First-principles data

With r2SCAN, we obtain for tetragonal gallium vanadium oxide GaVO<sub>4</sub> (I-4) a C<sub>16</sub> of -2.7 GPa. Calculations on hexagonal titanium telluride TiTe<sub>2</sub> (P6<sub>3</sub>mc) with r2SCAN+rVV10 yield a C<sub>11</sub> of 78.2 GPa, a C<sub>12</sub> of 20.5 GPa, a C<sub>13</sub> of 14.2 GPa, a C<sub>33</sub> of 33.3 GPa and a C<sub>44</sub> of 9.2 GPa. Calculations on monoclinic yttrium copper sulfide Y<sub>2</sub>CuS<sub>4</sub> (P2<sub>1</sub>/c) with r2SCAN yield a C<sub>46</sub> of 4.5 GPa. With r2SCAN, we obtain for orthorhombic niobium chloride Nb<sub>3</sub>Cl<sub>7</sub> (Cmce) a C<sub>11</sub> of 68.6 GPa, a C<sub>12</sub> of 8.9 GPa, a C<sub>13</sub> of 19.7 GPa, a C<sub>22</sub> of 23.9 GPa, a C<sub>23</sub> of 8.3 GPa and a C<sub>33</sub> of 41.3 GPa. Calculations on tetragonal magnesium ruthenium antimonide MgRuSb (P4/nmm) with r2SCAN yield a C<sub>11</sub> of 187 GPa, a C<sub>12</sub> of 56.7 GPa, a C<sub>13</sub> of 55.3 GPa, a C<sub>33</sub> of 164 GPa, a C<sub>44</sub> of 22.5 GPa and a C<sub>66</sub> of 77.4 GPa. With r2SCAN, we obtain for monoclinic Ca<sub>5</sub>Si<sub>2</sub>O<sub>8</sub>(CO<sub>3</sub>) (P2<sub>1</sub>/c) a C<sub>11</sub> of 174 GPa, a C<sub>12</sub> of 35.9 GPa, a C<sub>13</sub> of 61.9 GPa, a C<sub>22</sub> of 145 GPa, a C<sub>23</sub> of 41.5 GPa and a C<sub>33</sub> of 168 GPa. Calculations on tetragonal intermetallic Mg<sub>2</sub>Ga<sub>5</sub> (I4/mmm) with r2SCAN yield a C<sub>11</sub> of 103 GPa, a C<sub>12</sub> of 62.3 GPa, a C<sub>13</sub> of 25.6 GPa, a C<sub>33</sub> of 137 GPa, a C<sub>44</sub> of 37.7 GPa and a C<sub>66</sub> of 33.2 GPa. With r2SCAN+U, we obtain for triclinic PbCoHBP<sub>2</sub>O<sub>9</sub> (P-1) a C<sub>45</sub> of -4.6 GPa, a C<sub>46</sub> of -7.1 GPa and a C<sub>56</sub> of -5.4 GPa. With r2SCAN, we obtain for tetragonal titanium tantalum boride TiTa<sub>2</sub>B<sub>2</sub> (P4/mbm) a C<sub>11</sub> of 487 GPa, a C<sub>12</sub> of 106 GPa, a C<sub>13</sub> of 151 GPa, a C<sub>33</sub> of 430 GPa, a C<sub>44</sub> of 204 GPa and a C<sub>66</sub> of 158 GPa. With r2SCAN, we obtain for monoclinic intermetallic Ca<sub>2</sub>Ag<sub>2</sub>Zn<sub>3</sub> (C2/m) a C<sub>44</sub> of 32.0 GPa, a C<sub>55</sub> of 18.8 GPa, a C<sub>66</sub> of 16.5 GPa, a C<sub>15</sub> of -0.9 GPa, a C<sub>25</sub> of -3.4 GPa and a C<sub>35</sub> of 2.5 GPa. With r2SCAN, we obtain for tetragonal yttrium magnesium copper germanide Y<sub>2</sub>MgCu<sub>3</sub>Ge<sub>4</sub> (P-4m2) a C<sub>11</sub> of 142 GPa, a C<sub>12</sub> of 77.6 GPa, a C<sub>13</sub> of 63.2 GPa, a C<sub>33</sub> of 168 GPa and a C<sub>66</sub> of 54.4 GPa. With r2SCAN, we obtain for cubic intermetallic CaLaAgIn (F-43m) a C<sub>11</sub> of 58.2 GPa, a C<sub>12</sub> of 42.1 GPa and a C<sub>44</sub> of 30.9 GPa.